First-principles data

With HSEsol, we obtain for the (001) surface of BeTl2GeTe4 in I-42m (16.4 Å film) a calculated direct band gap of 0.838 eV.

Calculations on 119Sn Mössbauer spectroscopy of SnRuPr in Pnma, #62 with DFT-r2SCAN yield a chemical isomer shift of tin relative to SnO2 or CaSnO3 of 1.70 mm/s, a QS(Sn) of -0.93 mm/s, a Vzz(Sn) of 10.4 ×10²¹ V/m² and an asymmetry parameter η of the Sn EFG tensor of 0.70.